Task: estimate the r²SCAN+rVV10 result for MoTeSe in No. 160.
Answer: electron density of states mass 2.2 m_e, effective density of conduction states at 300 K 8e+19 per cm³, distance to the next conduction band 0.72 eV, hole mass 1.1 m_e, hole density of states mass 1.1 m_e and effective density of valence states at 300 K 3.1e+19 per cm³

Q: What does r²SCAN+rVV10 give for thallium manganese protactinium selenide (Tl3Mn2PaSe6) in No. 12?
A: The electron density of states mass is 6.3 m_e, the effective density of conduction states at 300 K is 4e+20 per cm³, the distance to the next conduction band of its spin is 0.00 eV, the hole mass is 1.5 m_e, the hole density of states mass is 3.3 m_e and the effective density of valence states at 300 K is 1.5e+20 per cm³.

Task: estimate the r²SCAN+rVV10 result for thallium lead erbium chloride (TlPbErCl6) in No. 163.
Answer: electron density of states mass 1.5 m_e, effective density of conduction states at 300 K 4.4e+19 per cm³, distance to the next conduction band 0.00 eV, hole mass 1.4 m_e, hole density of states mass 1.4 m_e and effective density of valence states at 300 K 4.1e+19 per cm³

Q: What does r²SCAN+rVV10 give for sodium holmium yttrium selenide (Na4Ho3YSe8) in No. 166?
A: The electron density of states mass is 1.2 m_e, the effective density of conduction states at 300 K is 3.3e+19 per cm³, the distance to the next conduction band is 0.00 eV, the hole mass is 0.74 m_e, the hole density of states mass is 1.5 m_e and the effective density of valence states at 300 K is 4.4e+19 per cm³.

Task: estimate the r²SCAN+rVV10 result for francium silver chloride (Fr2AgCl4) in No. 123.
Answer: electron density of states mass 21 m_e, effective density of conduction states at 300 K 2.4e+21 per cm³, distance to the next conduction band of its spin 2.95 eV, hole mass 23 m_e, hole density of states mass 16 m_e and effective density of valence states at 300 K 1.6e+21 per cm³

Q: What does r²SCAN+rVV10 give for Ag2CuBrCl2 in No. 36?
A: The electron density of states mass is 0.46 m_e, the effective density of conduction states at 300 K is 7.8e+18 per cm³, the distance to the next conduction band is 2.29 eV, the hole mass is 3.2 m_e, the hole density of states mass is 5.7 m_e and the effective density of valence states at 300 K is 3.4e+20 per cm³.

Task: estimate the DFT-r2SCAN result for P-phase NaNbO3.
Answer: electron density of states mass 1.4 m_e, effective density of conduction states at 300 K 4.3e+19 per cm³, distance to the next conduction band 0.00 eV, hole mass 4.2 m_e, hole density of states mass 11 m_e and effective density of valence states at 300 K 9.7e+20 per cm³

Task: estimate the r²SCAN+rVV10 result for C15H13N3 in No. 4.
Answer: electron density of states mass 3.2 m_e, effective density of conduction states at 300 K 1.4e+20 per cm³, distance to the next conduction band 0.00 eV, hole mass 13 m_e, hole density of states mass 8.3 m_e and effective density of valence states at 300 K 6e+20 per cm³

Q: What does DFT-r2SCAN give for K4(H2P2O7)2·H2O in C2/c?
A: The electron density of states mass is 0.54 m_e, the effective density of conduction states at 300 K is 9.9e+18 per cm³, the distance to the next conduction band is 0.91 eV, the hole mass is 12 m_e, the hole density of states mass is 10 m_e and the effective density of valence states at 300 K is 8.4e+20 per cm³.

Q: What does r²SCAN+U+rVV10 give for Fr4MnSb2Cl12 in No. 166?
A: The electron density of states mass is 1.3 m_e, the effective density of conduction states at 300 K is 3.8e+19 per cm³, the distance to the next conduction band of its spin is 0.18 eV, the hole mass is 1.5 m_e, the hole density of states mass is 2.8 m_e and the effective density of valence states at 300 K is 1.2e+20 per cm³.

Task: estimate the DFT-r2SCAN result for LiYHfS4 in Imma.
Answer: electron density of states mass 0.57 m_e, effective density of conduction states at 300 K 1.1e+19 per cm³, distance to the next conduction band 0.19 eV, hole mass 0.75 m_e, hole density of states mass 0.91 m_e and effective density of valence states at 300 K 2.2e+19 per cm³

Task: estimate the r²SCAN+rVV10 result for C16H16Cl2N2O3 in No. 2.
Answer: electron density of states mass 13 m_e, effective density of conduction states at 300 K 1.2e+21 per cm³, distance to the next conduction band 0.00 eV, hole mass 24 m_e, hole density of states mass 9.2 m_e and effective density of valence states at 300 K 7e+20 per cm³

Task: estimate the DFT-r2SCAN result for CuMoO3F2 in No. 11.
Answer: electron density of states mass 16 m_e, effective density of conduction states at 300 K 1.7e+21 per cm³, distance to the next conduction band of its spin 0.00 eV, hole mass 11 m_e, hole density of states mass 10 m_e and effective density of valence states at 300 K 8.3e+20 per cm³

Task: estimate the r²SCAN+U+rVV10 result for cesium titanium bromide (Cs3Ti2Br9) in No. 36.
Answer: electron density of states mass 3.6 m_e, effective density of conduction states at 300 K 1.7e+20 per cm³, distance to the next conduction band of its spin 0.00 eV, distance to the conduction bottom of the other spin 0.53 eV, hole mass 11 m_e and hole density of states mass 6.7 m_e

Task: estimate the DFT-r2SCAN result for LiSr2ReN4 in P21/m.
Answer: electron density of states mass 0.95 m_e, effective density of conduction states at 300 K 2.3e+19 per cm³, distance to the next conduction band 0.99 eV, hole mass 2.1 m_e, hole density of states mass 4.7 m_e and effective density of valence states at 300 K 2.5e+20 per cm³

Task: estimate the r²SCAN+U result for manganese niobium oxide (MnNb2O6) in No. 60.
Answer: electron density of states mass 14 m_e, effective density of conduction states at 300 K 1.4e+21 per cm³, distance to the next conduction band of its spin 0.00 eV, hole mass 9.4 m_e, hole density of states mass 8.4 m_e and effective density of valence states at 300 K 6.1e+20 per cm³

Task: estimate the r²SCAN+rVV10 result for rubidium sodium silver phosphide (RbNaAgP) in No. 11.
Answer: electron density of states mass 0.40 m_e, effective density of conduction states at 300 K 6.4e+18 per cm³, distance to the next conduction band 0.23 eV, hole mass 1.4 m_e, hole density of states mass 2.0 m_e and effective density of valence states at 300 K 6.9e+19 per cm³

Q: What does DFT-r2SCAN give for Sr3Sn2 in P43212?
A: The electron density of states mass is 1.2 m_e, the effective density of conduction states at 300 K is 3.3e+19 per cm³, the distance to the next conduction band is 0.19 eV, the hole mass is 1.2 m_e, the hole density of states mass is 3.3 m_e and the effective density of valence states at 300 K is 1.5e+20 per cm³.

Q: What does r²SCAN+rVV10 give for C16H12BClN2 in P21?
A: The electron density of states mass is 3.8 m_e, the effective density of conduction states at 300 K is 1.9e+20 per cm³, the distance to the next conduction band is 0.00 eV, the hole mass is 3.5 m_e, the hole density of states mass is 6.4 m_e and the effective density of valence states at 300 K is 4e+20 per cm³.

Task: estimate the DFT-r2SCAN result for Sr10N5BrCl4 in No. 166.
Answer: electron density of states mass 1.3 m_e, effective density of conduction states at 300 K 3.8e+19 per cm³, distance to the next conduction band 0.02 eV, hole mass 14 m_e, hole density of states mass 24 m_e and effective density of valence states at 300 K 2.9e+21 per cm³

Q: What does DFT-r2SCAN give for LuTiO3Cl in No. 12?
A: The electron density of states mass is 8.6 m_e, the effective density of conduction states at 300 K is 6.3e+20 per cm³, the distance to the next conduction band is 0.29 eV, the hole mass is 2.3 m_e, the hole density of states mass is 4.6 m_e and the effective density of valence states at 300 K is 2.5e+20 per cm³.

Q: What does r²SCAN+U give for bismuth iron oxide (Bi3FeO7) in No. 4?
A: The electron density of states mass is 2.2 m_e, the effective density of conduction states at 300 K is 8.5e+19 per cm³, the distance to the next conduction band of its spin is 0.38 eV, the hole mass is 1.5 m_e, the hole density of states mass is 1.9 m_e and the effective density of valence states at 300 K is 6.6e+19 per cm³.

Task: estimate the DFT-r2SCAN result for Nd2NF3 in No. 12.
Answer: electron density of states mass 5.0 m_e, effective density of conduction states at 300 K 2.8e+20 per cm³, distance to the next conduction band 0.46 eV, hole mass 2.2 m_e, hole density of states mass 6.2 m_e and effective density of valence states at 300 K 3.9e+20 per cm³

Task: estimate the r²SCAN+rVV10 result for C5H10BrN3O in P-1.
Answer: electron density of states mass 4.2 m_e, effective density of conduction states at 300 K 2.2e+20 per cm³, distance to the next conduction band 0.85 eV, hole mass 10 m_e, hole density of states mass 10 m_e and effective density of valence states at 300 K 8.4e+20 per cm³

Q: What does r²SCAN+rVV10 give for C6H6As2Cl4N2 in No. 2?
A: The electron density of states mass is 1.7 m_e, the effective density of conduction states at 300 K is 5.7e+19 per cm³, the distance to the next conduction band is 0.16 eV, the hole mass is 5.5 m_e, the hole density of states mass is 9.1 m_e and the effective density of valence states at 300 K is 6.9e+20 per cm³.

Q: What does r²SCAN+rVV10 give for calcium osmium bromide (CaOsBr6) in No. 12?
A: The electron density of states mass is 7.5 m_e, the effective density of conduction states at 300 K is 5.1e+20 per cm³, the distance to the next conduction band of its spin is 0.00 eV, the hole mass is 2.8 m_e, the hole density of states mass is 3.3 m_e and the effective density of valence states at 300 K is 1.5e+20 per cm³.

Q: What does DFT-r2SCAN give for lanthanum nickel antimonide (LaNiSb) in No. 216?
A: The electron density of states mass is 3.3 m_e, the effective density of conduction states at 300 K is 1.5e+20 per cm³, the distance to the next conduction band is 1.98 eV, the hole mass is 0.40 m_e, the hole density of states mass is 1.1 m_e and the effective density of valence states at 300 K is 2.8e+19 per cm³.

Q: What does r²SCAN+rVV10 give for potassium calcium uranium sulfide (K4CaU3S12) in No. 229?
A: The electron density of states mass is 6.8 m_e, the effective density of conduction states at 300 K is 4.4e+20 per cm³, the distance to the next conduction band is 0.00 eV, the hole mass is 0.60 m_e, the hole density of states mass is 3.2 m_e and the effective density of valence states at 300 K is 1.5e+20 per cm³.

Task: estimate the r²SCAN+U result for lithium indium chromium chloride (LiIn2CrCl6) in No. 225.
Answer: electron density of states mass 2.3 m_e, effective density of conduction states at 300 K 8.6e+19 per cm³, distance to the next conduction band of its spin 0.19 eV, hole mass 1.2 m_e, hole density of states mass 3.6 m_e and effective density of valence states at 300 K 1.7e+20 per cm³

Q: What does r²SCAN+U give for strontium iron scandium oxide (Sr2FeScO5) in No. 36?
A: The electron density of states mass is 21 m_e, the effective density of conduction states at 300 K is 2.3e+21 per cm³, the distance to the next conduction band of its spin is 0.00 eV, the hole mass is 2.8 m_e, the hole density of states mass is 3.3 m_e and the effective density of valence states at 300 K is 1.5e+20 per cm³.

Task: estimate the r²SCAN+rVV10 result for Fr2LiAs in Cmcm.
Answer: electron density of states mass 0.15 m_e, effective density of conduction states at 300 K 1.5e+18 per cm³, distance to the next conduction band 0.81 eV, hole mass 2.4 m_e, hole density of states mass 4.1 m_e and effective density of valence states at 300 K 2.1e+20 per cm³

Q: What does DFT-r2SCAN give for sodium yttrium plutonium oxide (Na3Y2PuO6) in No. 12?
A: The electron density of states mass is 20 m_e, the effective density of conduction states at 300 K is 2.3e+21 per cm³, the distance to the next conduction band of its spin is 0.21 eV, the hole density of states mass is 24 m_e, the effective density of valence states at 300 K is 2.9e+21 per cm³ and the distance to the next valence band of its spin is 0.08 eV.